Calculated properties

crystal; symmetry; theory; result
WP; P-6m2; r²SCAN; "cell volume V 28.94 Å³; number of formula units Z 1; volume per atom 14.47 Å³"
InAlO₃; C2/m; r²SCAN; cell volume (20 atoms) 235.6 Å³
Ge₂N₂O; Cmc2₁; LDA; "unit-cell volume 265.7 Å³; number of atoms in the cell 20; volume per atom 13.28 Å³"
InBN₂; P4̄m2; SevenNet-0 (machine-learned potential); unit cell volume (4 atoms) 41.30 Å³
Hf₂TiCN₂; P3m1; r²SCAN; unit cell volume (Z = 1) 67.43 Å³
PdCu₂Zn₂; R3̄m; PBEsol; unit-cell volume (hexagonal axes, 15 atoms) 192.2 Å³
ZrTiSe4; P-4m2; SevenNet-l3i5 (machine-learned potential); unit cell volume (6 atoms) 140.0 Å³
Pb2ErNbO6; Fm-3m; MACE-MPA-0 (machine-learned potential); unit cell volume (40 atoms) 596.3 Å³
AuAl₂S₃I; Cm; r²SCAN; "cell volume 338.7 Å³; number of formula units Z 2"
HfZrAsP; P-6m2; PET-OMat-S (machine-learned potential); "conventional cell volume 153.7 Å³; number of formula units Z 2; volume per atom 19.21 Å³"
Ag₂SnWO₆; R3; PBEsol; "unit cell volume (hexagonal axes) 401.4 Å³; number of formula units Z 3"
Al₂CoCu; P4/mmm; PBEsol; unit-cell volume (4 atoms) 48.47 Å³
MnFeCo₂B₂; Fmm2; PBEsol; "unit cell volume 204.0 Å³; number of atoms in the cell 24"
HfPtGe; P6̄2m; vdW-DF2; cell volume V (Z = 3) 168.1 Å³
KLuP₂S₆; P312; r²SCAN; "unit cell volume 274.1 Å³; number of formula units Z 1"
CdSn5Se6; Cmm2; r²SCAN; "cell volume V 684.8 Å³; number of formula units Z 2"
Cd₂Zn₄Se₃Te₃; P3m1; Stillinger-Weber (force field); "cell volume V 324.6 Å³; number of atoms in the cell 12; volume per atom 27.05 Å³"
Zr₃Ir₂PdAl₃; P6̄2m; LAK; unit cell volume (9 atoms) 160.7 Å³
Ag₂CuFeO₄; P2/m; r²SCAN+U; "unit cell volume 98.32 Å³; number of formula units Z 1"
Nb₂Mo₅; I4/mmm; HSE06; "unit cell volume 224.1 Å³; number of formula units Z 2; volume per atom 16.00 Å³"
BaCd₂CoO₅; I4/mcm; r²SCAN; unit cell volume (36 atoms) 489.2 Å³
ScNbO2; R-3m; MACE-MPA-0 (machine-learned potential); "unit cell volume (hexagonal axes) 135.8 Å³; number of formula units Z 3; volume per atom 11.32 Å³"
Ru3As7P5; P1; r²SCAN+D3(BJ)-ATM; cell volume V (15 atoms) 261.4 Å³
Rb2Ge2H5Br; P4/mmm; PET-MAD-S 1.6 (machine-learned potential); "cell volume 183.9 Å³; number of formula units Z 1"